First-principles data

With r²SCAN, we obtain for Y2CuAl8 (space group P4/mmm) an E_above_hull of 51 meV per atom, an atomization energy per atom of 4.06 eV/atom, a density of states at the Fermi level of 0.33 per eV per atom, a bare Sommerfeld coefficient of 8.6 mJ/(mol K²) and a ρ_calc of 3.78 g/cm^3. With r²SCAN, we obtain for V12Pt3Al (space group Pmmm) an E_above_hull of 22 meV per atom, an atomization energy per atom of 5.23 eV/atom, a density of states at the Fermi level of 0.96 per eV per atom, a bare Sommerfeld coefficient of 36.0 mJ/(mol K²), a ρ_calc of 9.30 g/cm^3 and a ΔEf with SOC of -0.444 eV/atom.